With r2SCAN meta-GGA, we obtain for beta-CoGa a shear modulus of elasticity of 93 GPa and a Young modulus of 239 GPa.

Calculations on Li2ZrBi2 (P-3m1, No. 164) with r2SCAN, with independent particles yield a k (film, λ = 365 nm) of 2.21 and a film n at 365 nm of 2.81.

Calculations on C12H12N2O4S2 (C2/c, No. 15) with r2SCAN+rVV10 yield an electron band mass of 4.20 mₑ.

With r2SCAN meta-GGA, we obtain for LaHfAs2 (R-3m) an optical dielectric constant (real part, 633 nm) of 9.0 and an Im(ε) at 633 nm of 7.6.

Calculations on Ca2Ir3Al (R-3m, No. 166) with r2SCAN meta-GGA yield a shortest Ir–Al bond length of 2.58 angstrom and a shortest Ca–Ir bond length of 3.00 angstrom.

Calculations on LaOI (P4/nmm, No. 129) with HSE06 hybrid DFT yield a calculated single-layer band gap of 4.81 eV.

With r2SCAN meta-GGA, we obtain for Cr2Fe3Rh4 (C2/m) a density of states at the Fermi level of 0.79 per eV per atom.

Calculations on MgMnV2O6 (C2/c, No. 15) with r2SCAN+U yield a shortest V–O bond length of 1.72 angstrom, a shortest Mg–O bond length of 2.05 angstrom and a shortest Mn–O bond length of 2.10 angstrom.